First-principles data

At the r2SCAN+rVV10 level, LiGaP2Se6 (space group P-31c) shows a unit cell volume of 460.4 Å³, a number of atoms in the cell of 20 and a volume per atom of 23.02 Å³.
According to r2SCAN+rVV10, InTe$_{3}$Y$_{4}$ (space group No. 65) has a unit cell volume of 470.1 Å³, a number of formula units Z of 2 and a volume per atom of 29.38 Å³.